DFT results

Y₃GaO in Cmcm
functional: hybrid DFT (HSE06)
cell volume V: 424.3 Å³
number of atoms in the cell: 20

CaMg₂Sb₂ in P3̄m1
functional: PET-OMAD-S+D3(BJ) (machine-learned potential)
cell volume V (Z = 1): 131.6 Å³